Calculated properties

## ScPd2Zn (space group I4/mmm)
r²SCAN with the RPA's correction results
RPA-corrected average energy of a set of vacancies: 1.48 eV